Computed values

* orthorhombic H1 K1 Sn1 [Ama2]: PBEsol lowest optical phonon at the zone centre (negative if imaginary) 40.47 cm⁻¹
* L12 TiPd3 [Pm-3m]: HSE06 lowest optical phonon at the zone centre (negative if imaginary) 127.0 cm⁻¹
* NaAsSe2 [R-3m]: PBEsol lowest optical phonon at the zone centre (negative if imaginary) 88.61 cm⁻¹
* tetragonal Al1 Nb5 W4 [P4/mmm]: PET-MAD-S 1.6 (machine-learned potential) lowest optical phonon at the zone centre (negative if imaginary) 45.13 cm⁻¹
* tetragonal Cd1 Hf1 Zn4 [P4/mmm]: PET-MAD-S 1.6 (machine-learned potential) lowest optical phonon at the zone centre (negative if imaginary) 62.77 cm⁻¹
* Ruddlesden-Popper K3Zn2F7: r2SCAN lowest optical phonon at the zone centre (negative if imaginary) 64.82 cm⁻¹, mean electronic relative permittivity 2.165, long-wavelength refractive index (mean over directions) 1.471, birefringence (extraordinary less ordinary index) -0.007
* rhombohedral Bi2 O4 Sr1 [R-3m], under uniaxial strain of +3% in the [11-20] direction: rVV10 lowest optical phonon at the zone centre (negative if imaginary) 40.76 cm⁻¹
* trigonal Al1 Ni1 Zn1 Zr1 [P-3m1]: HSE06 lowest optical phonon at the zone centre (negative if imaginary) 116.2 cm⁻¹
* Sc2InAl2N5 [C2/m]: PBEsol lowest optical phonon at the zone centre (negative if imaginary) 160.7 cm⁻¹, mean electronic relative permittivity 7.871, long-wavelength refractive index (mean over directions) 2.805
* trigonal As4 B3 Ga1 [P-3m1]: PBEsol lowest optical phonon at the zone centre (negative if imaginary) -38.36 cm⁻¹
* In3Al2P2As3 [Imm2], +1.5% shear strain between [100] and [001]: HSE06 lowest optical phonon at the zone centre (negative if imaginary) 49.94 cm⁻¹
* hexagonal Al1 Ga7 [P-6m2]: PET-MAD-S 1.6 (machine-learned potential) lowest optical phonon at the zone centre (negative if imaginary) 21.63 cm⁻¹
* tetragonal Ga1 K1 Te2 [I4/mcm]: BEEF-vdW lowest optical phonon at the zone centre (negative if imaginary) 50.05 cm⁻¹
* monoclinic Ba3 La1 O4 [C2/m]: HISS lowest optical phonon at the zone centre (negative if imaginary) 79.67 cm⁻¹
* monoclinic In2 N4 Sc1 Y1 [C2/m]: r2SCAN lowest optical phonon at the zone centre (negative if imaginary) 121.1 cm⁻¹, mean lattice thermal conductivity at 300 K 8.226 W/(m K), mean lattice thermal conductivity at 300 K with a single isotope of each element 8.230 W/(m K)
* B19 NbPt, under uniaxial strain of -0.8% in the [001] direction: HSE06 lowest optical phonon at the zone centre (negative if imaginary) 78.76 cm⁻¹